Simulation summary

## Ba3Zn3N4 (Pmmm, No. 47)
DFT (r2SCAN) results
conventional cell volume (Z = 8): 1614 Å³
volume per atom: 20.17 Å³

## InAlAs2 (P3m1)
hybrid DFT (HSE06) results
conventional cell volume: 307.5 Å³
number of formula units Z: 3

## SnGe (P63/mmc, No. 194)
DFT-PBEsol results
unit cell volume: 95.15 Å³
number of formula units Z: 2
volume per atom: 23.79 Å³

## Fe2AgCo (Cmmm, No. 65)
DFT-PBEsol results
conventional cell volume: 202.3 Å³
number of atoms in the cell: 16
volume per atom: 12.64 Å³

## ordered BeI1.5Cl0.5 (C2, No. 5)
r2SCAN+rVV10 results
cell volume V: 358.8 Å³
number of atoms in the cell: 12

## rhombohedral Al4C3 (R-3m, No. 166)
r2SCAN+rVV10 results
cell volume (hexagonal axes, 21 atoms): 239.2 Å³

## Sc2LuAlO6 (P-6m2, No. 187)
SevenNet-0 (machine-learned potential) results
conventional cell volume (Z = 1): 121.3 Å³

## Ti3TaIn2C2 (P3m1, No. 156)
GAM results
cell volume V (Z = 1): 121.0 Å³

## MgLiCuGeSTe3 (P1)
hybrid DFT (HSE06) results
cell volume (8 atoms): 214.6 Å³
volume per atom: 26.83 Å³

## delafossite CuAlO2 (R-3m, No. 166)
DFT (r2SCAN) results
unit cell volume (hexagonal axes): 118.8 Å³
number of formula units Z: 3

## In4Ga3P3As4 (R3m, No. 160)
Hartree-Fock results
unit-cell volume (hexagonal axes): 1086 Å³
number of formula units Z: 3

## Rb2NaRhF6 (Fm-3m)
r2SCAN+D3(BJ) results
unit cell volume: 597.7 Å³
number of formula units Z: 4